Calculated properties

[DFT-r2SCAN] sodium gallate (NaGaO2) [Pna21]: formation energy relative to the convex hull = 0.0 meV/atom, cohesive energy = 4.46 eV atom⁻¹, crystal density = 3.95 g/cm³; vs experiment: density = 3.91 g/cm³ (β-NaFeO2 type)